Calculated properties

Compound  Space group  Method  Result
monoclinic Hf₃S₅Se  #8  rVV10  volume of the conventional unit cell (Z = 2) 419.3 Å³
Li3Au  Fm-3m  GGA-PBEsol  volume of the conventional unit cell (Z = 4) 244.7 Å³; volume per atom 15.30 Å³
cubic GaSe  #225  r2SCAN+D3(BJ)  volume of the conventional unit cell (Z = 4) 160.3 Å³; volume per atom 20.04 Å³
Ca2Rh2As  Fdd2  r²SCAN  volume of the conventional unit cell (Z = 8) 830.4 Å³
tetragonal ThMnNiGe₂  #119  GGA-PBE  volume of the conventional unit cell (Z = 2) 177.7 Å³
tetragonal Ta₃Ni₄Sn₄  #121  r²SCAN  volume of the conventional unit cell 415.8 Å³; number of atoms in the cell 22
trigonal W₃Co₂Ni  #164  EAM (force field)  volume of the conventional unit cell (Z = 1) 85.08 Å³
sphalerite ZnTe  -  PBE+D3  volume of the conventional unit cell 230.8 Å³; number of formula units Z 4
trigonal NiPd₂Zn₃  #164  r²SCAN  volume of the conventional unit cell 158.6 Å³; number of atoms in the cell 12
orthorhombic Fe₅Co₂Ni  #22  MACE-MPA-0 (machine-learned potential)  volume of the conventional unit cell (Z = 4) 371.7 Å³
trigonal Ba₃NiTa₂O₉  #164  PBE+U  volume of the conventional unit cell 209.2 Å³; number of formula units Z 1
GeS2  P41212  DFT-LDA  volume of the conventional unit cell 257.9 Å³; number of atoms in the cell 12
orthorhombic Ba₄BiSbTe  #24  optB86b-vdW  volume of the conventional unit cell 1139 Å³; number of formula units Z 4
monoclinic ScGaO₃  #12  r2SCANh  volume of the conventional unit cell (Z = 4) 234.2 Å³
monoclinic Li₈Mn₃Si₄O₁₅  #4  r2SCAN+U  volume of the conventional unit cell (60 atoms) 620.4 Å³
trigonal LiAu₂  #164  GGA-PBEsol  volume of the conventional unit cell 47.21 Å³; number of formula units Z 1
monoclinic Ga₂IrO₅  #10  r²SCAN  volume of the conventional unit cell (64 atoms) 694.4 Å³
MgSiN2  R-3m  r²SCAN  volume of the conventional unit cell (hexagonal axes, Z = 3) 100.7 Å³; volume per atom 8.390 Å³
BeCdZnTe3  P3m1  GGA-PBEsol  volume of the conventional unit cell (6 atoms) 167.7 Å³
cubic La₂AgGa  #225  GGA-PBEsol  volume of the conventional unit cell (16 atoms) 419.2 Å³
trigonal Pb₂CSn  #156  PET-OMAD-S (machine-learned potential)  volume of the conventional unit cell (4 atoms) 100.0 Å³
Zn2Al2O5  Ima2  r2SCAN+D3(BJ)  volume of the conventional unit cell (Z = 4) 348.8 Å³
orthorhombic In₂HfO₅  #63  r²SCAN  volume of the conventional unit cell (32 atoms) 457.0 Å³
fluorapatite (Ca₅(PO₄)₃F)  -  r²SCAN  volume of the conventional unit cell (Z = 2) 521.6 Å³